First-principles data

Calculations on Ruddlesden-Popper Cr₂Sr₃O₇ with r2SCAN+U yield a volume of the conventional unit cell of 294.2 Å³ and a number of formula units Z of 2.
With PET-OMat-S+D3(BJ) (machine-learned potential), we obtain for monoclinic InPS₂Se₂ in C2, No. 5 a volume of the conventional unit cell (12 atoms) of 304.8 Å³.
Calculations on tetragonal WTa in P4/mmm, No. 123 with DFT (PBE) yield a volume of the conventional unit cell of 34.69 Å³ and a number of formula units Z of 1.
With PW91, we obtain for cubic NbZr₃C₄ in Pm3̄m, No. 221 a unit-cell volume (8 atoms) of 99.90 Å³.